Calculations on ZrAu2Ga (Fm-3m) with GAM (remark: doubtful) yield a mean density of states in a window of roughly ±0.2 eV centred on E_F of 0.371 states/eV per atom and an average electron speed at the Fermi level of 6.807 10⁵ m/s.
Calculations on LaY3 (#187) with HSEsol yield a mean density of states in a window of roughly ±0.2 eV centred on E_F of 1.261 states/eV per atom and an average electron speed at the Fermi level of 3.009 10⁵ m/s.
Calculations on WMo2Pt (#131) with sX-LDA yield a mean density of states in a window of roughly ±0.2 eV centred on E_F of 0.694 states/eV per atom.
With hybrid DFT (HSE06), we obtain for Au8Ag (I4/mmm) a mean density of states in a window of roughly ±0.2 eV centred on E_F of 0.210 states/eV per atom.
With DFT (r2SCAN), we obtain for In6Te2S (#12) a mean density of states in a window of roughly ±0.2 eV centred on E_F of 0.301 states/eV per atom.
Calculations on the (010) face of AgCu6 (#71) (7.0 Å thick) with DFT (r2SCAN) (remark: doubtful) yield a mean density of states in a window of roughly ±0.2 eV centred on E_F of 0.292 states/eV per atom.
Calculations on Ti6IrNi (#200) with DFT (PBEsol) yield a mean density of states in a window of roughly ±0.2 eV centred on E_F of 1.318 states/eV per atom.
With r²SCAN+SOC, we obtain for Pt4Cu (#139) a mean density of states in a window of roughly ±0.2 eV centred on E_F of 1.318 states/eV per atom.
With DFT (r2SCAN), we obtain for Ta3Co2Ga3 (P-62m) a mean density of states in a window of roughly ±0.2 eV centred on E_F of 0.823 states/eV per atom.
Calculations on La2GaNiB2N2 (#115) with DFT (r2SCAN) yield a mean density of states in a window of roughly ±0.2 eV centred on E_F of 0.311 states/eV per atom.
With AM05, we obtain for Ta (Fm-3m) a mean density of states in a window of roughly ±0.2 eV centred on E_F of 1.234 states/eV per atom and an average electron speed at the Fermi level of 5.546 10⁵ m/s.
With BEEF-vdW, we obtain for Mg2Pd2Sn (#71) a mean density of states in a window of roughly ±0.2 eV centred on E_F of 0.451 states/eV per atom.
Calculations on MnCo4Pd (P2/m) with DFT (PBEsol) yield a mean density of states in a window of roughly ±0.2 eV centred on E_F of 0.898 states/eV per atom, a spin polarization ratio near the Fermi energy of -41.59 %, a Hill-averaged shear modulus G_H of 90.74 GPa, an isotropic Young's modulus in the Voigt–Reuss–Hill (VRH) scheme of 235.3 GPa, a largest single-site spin moment (m_max) of 2.986 Bohr magnetons and a polycrystalline Poisson's ratio ν (Hill average) of 0.297.
Calculations on ScHfS (#129) with PBEsol+SOC yield a mean density of states in a window of roughly ±0.2 eV centred on E_F of 0.741 states/eV per atom.
Calculations on Ag2Rh5 (I4/mmm) with r²SCAN-L yield a mean density of states in a window of roughly ±0.2 eV centred on E_F of 1.183 states/eV per atom.
With DFT-LDA, we obtain for La2Ni3 (#64) (uniaxially strained by -1% along [001]) a mean density of states in a window of roughly ±0.2 eV centred on E_F of 0.825 states/eV per atom, a strain energy of 0.272 meV/atom and a uniaxial stress σ (positive in tension) of -0.463 GPa.
Calculations on Hf3PtCu2 (P4/mmm) with r²SCAN+SOC yield a mean density of states in a window of roughly ±0.2 eV centred on E_F of 0.893 states/eV per atom.
With DFT (PBEsol), we obtain for Ti2Ir2Zn (P4/mbm) (on the lattice of Hf2Ir2Zn) a mean density of states in a window of roughly ±0.2 eV centred on E_F of 0.850 states/eV per atom.
Calculations on ordered Ba0.5Sr0.5Zn2 (#191) (cell parameters taken from BaSrAu4) with HSE12 yield a mean density of states in a window of roughly ±0.2 eV centred on E_F of 0.735 states/eV per atom.
With DFT (PBEsol), we obtain for HfTa2Fe3 (#123) (cell parameters taken from NbTa2Fe3) a mean density of states in a window of roughly ±0.2 eV centred on E_F of 0.740 states/eV per atom, a spin polarization ratio near the Fermi energy of 66.86 %, a Hill-averaged shear modulus G_H of 79.77 GPa, an isotropic Young's modulus in the Voigt–Reuss–Hill (VRH) scheme of 215.3 GPa, a second-order elastic constant C11 of 361.6 GPa and a second-order elastic constant C12 of 183.0 GPa.
With r²SCAN+SOC, we obtain for the (110) face of AgAl3 (#129) (8.1 Å thick) a mean density of states in a window of roughly ±0.2 eV centred on E_F of 0.415 states/eV per atom.
With SOGGA, we obtain for KAu2 (#74) a mean density of states in a window of roughly ±0.2 eV centred on E_F of 0.237 states/eV per atom.
With WC, we obtain for CaPdP (#194) a mean density of states in a window of roughly ±0.2 eV centred on E_F of 0.614 states/eV per atom.
With HSE12s, we obtain for the (0001) face of Mg2Sc2Ag3 (#166) (14.2 Å thick) a mean density of states in a window of roughly ±0.2 eV centred on E_F of 0.552 states/eV per atom.